Calculated properties

Q: What does the RPA on two polymorphs give for orthorhombic SnCa2S4 [Cmmm, no. 65]?
A: The correction by the RPA to the energy above the start is 0.0 meV per atom, the energy above the start by the RPA is 0.0 meV per atom and the lowering by the RPA of the energy above the start is 0.0 meV per atom.